First-principles data

Within r2SCAN meta-GGA, RhCa3Ge3 (Cmcm) is found to have a cell volume V (28 atoms) of 615.2 Å³.
Mg4Ge2SnSiN8 (P1) was studied in DFT-LDA, where its cell volume V (16 atoms) equals 190.3 Å³.
RbIF (I4/mmm) was studied in DFT (PBEsol), where its cell volume V (Z = 4) equals 356.1 Å³ and its volume per atom equals 29.67 Å³.
Within r2SCAN meta-GGA, Co2FeY2 (Immm) is found to have a cell volume V (Z = 2) of 180.8 Å³ and a volume per atom of 18.08 Å³.
Mo5CrZrP4 (Amm2) was studied in r2SCAN meta-GGA (remark: doubtful), where its cell volume V (22 atoms) equals 323.8 Å³ and its volume per atom equals 14.72 Å³.
SnHfPb2O6 (P4mm) was studied in DFT (PBE), where its cell volume V equals 144.4 Å³ and its number of formula units Z equals 1.
Within SevenNet-l3i5 (machine-learned potential), TaRb2Br6 (Fm-3m) is found to have a cell volume V (36 atoms) of 1298 Å³ and a volume per atom of 36.04 Å³.
fluorite CaF2 was studied in DFT (PBEsol), where its cell volume V equals 159.8 Å³, its number of formula units Z equals 4 and its volume per atom equals 13.32 Å³.